Calculated properties

Na2CrF4 [P21/c]
functional: r²SCAN+U
density: 3.26 g/cm³
signed distance to the hull of all other phases (positive above): 68 meV/atom

hexagonal intermetallic PuNiGa [P-62m]
functional: r²SCAN
density: 11.7 g/cm³

tetragonal lanthanum scandium indium nitride (La<sub>2</sub>ScInN<sub>4</sub>) [P4/mmm]
functional: r²SCAN
density: 6.507 g/cm³
average nearest-neighbor distance ⟨d<sub>NN</sub>⟩: 2.481 Å
unit-cell parameter a: 5.038 Å
lattice constant c: 4.963 Å
average distance from the La site to its 6 nearest neighbors: 2.506 Å

orthorhombic intermetallic La<sub>3</sub>Cu<sub>2</sub>Al<sub>2</sub> [Immm]
functional: r²SCAN
density: 5.69 g/cm³

orthorhombic palladium tin sulfide (PdSnS<sub>3</sub>) [Pbam]
functional: r²SCAN+rVV10
density: 4.47 g/cm³
signed distance to the hull of all other phases (positive above): 99 meV/atom
energy of cohesion: 3.81 eV per atom

cubic intermetallic TaV<sub>4</sub>Tc<sub>3</sub> [Im-3m]
functional: r²SCAN
density: 10.04 g/cm³
signed distance to the hull of all other phases (positive above): 93 meV/atom
energy of cohesion: 6.02 eV per atom
electronic density of states at the Fermi level N(E<sub>F</sub>): 0.40 per eV per atom

tetragonal holmium antimonide (Ho<sub>4</sub>Sb<sub>3</sub>) [I4/mmm]
functional: PBEsol
density: 8.90 g/cm³
electronic density of states at the Fermi level N(E<sub>F</sub>): 0.57 per eV per atom

inverse spinel nickel aluminate [Imma]
functional: r²SCAN+U
density: 4.43 g/cm³
signed distance to the hull of all other phases (positive above): 61 meV/atom
observed: NiAl2O4 (Fd-3m): density = 4.45 g/cm³ (293 K)